orthorhombic Sr2Sn(001) grown on hexagonal lanthanum bromide (10-11); r2SCAN+rVV10; work of separation (WoS): 0.59 J m⁻²; minimum interfacial distance: 2.89 angstrom; interface dipole (ID): -1.27 eV
BaY2PdO5 (P4/mbm); DFT (r2SCAN); strongest IR peak position: 597 cm^-1; intensity of the strongest IR band: 1430 km/mol; total infrared intensity: 7274 km/mol; highest polar LO phonon frequency: 710 cm^-1
monoclinic NaSbS2; HSE06 + SOC; ni(900 K): 5.6e+15 per cm³
Zn2Sn2Sb3P (C2); DFT (r2SCAN); volumetric mass density: 5.46 g/cm^3; energy relative to competing phases: 22 meV atom⁻¹; cohesive energy Ec: 2.67 eV atom⁻¹